First-principles data

1. AlSe in P-6m2: ensemble Monte Carlo (on r2SCAN's valleys corrected by HSE06) maximum drift velocity of electrons 0.74 10⁷ cm/s, field at which electrons reach 90% of their maximum velocity 200 kV/cm, electron mobility along the field by Monte Carlo 61 cm²/(V s), mean energy of electrons at 20 kV/cm 0.041 eV, mean velocity of electrons over their first 50 nm at 20 kV/cm 0.11 10⁷ cm/s, drift velocity of electrons at 20 kV/cm 0.118 10⁷ cm/s
2. gamma-LiBO₂, vacancy on the O sublattice (V_O): DD-RSH-CAM (remark: further charges may be stable) transition level above valence band (+2/0) 6.09 eV, transition level below conduction band (+2/0) 5.60 eV
3. tetragonal NiCaGe₂Si in I4mm, #107: r2SCAN meta-GGA mean Bader basin volume (Ca) 13.3 Å³, mean Bader basin volume (Ni) 15.6 Å³, mean Bader basin volume (Ge) 19.2 Å³, mean Bader basin volume (Si) 19.4 Å³
4. triclinic C₁₈H₁₀Cl₂O₂S₂ in P-1, #2, at 0.5 GPa: vdW-DF-cx (remark: doubtful) mean electron effective mass 5.80 m_e
5. Li2AgZnF8 in Cmmm: r2SCAN meta-GGA daylight through a 10 nm film 77 %, width of hyperbolic range 0.96 eV, mean interband ε2 from 800 to 2500 nm 1.2
6. triclinic C₅H₆N₂O₄ in P-1, #2, (010)-plane biaxial strain: +3%, cell clamped out of plane: HSE06+D3 mean distance to the nearest neighbour 1.106 Å, shortest distance from O to its first shell of neighbours 0.987 Å, longest distance from O to its first shell of neighbours 1.263 Å
7. tetragonal PdTl₂Cl₄ in P4/mmm, #123, 300 K: r2SCAN+rVV10 frequency below which heat is carried in 100 nm grains (50%) 26 cm-1, frequency below which heat is carried in 100 nm grains (90%) 95 cm-1
8. Ni3MnS4 in P-43m: r2SCAN meta-GGA site moments (Ni) 0.61 μB, site moments (Mn) -1.50 μB, site moments (S) 0.10 μB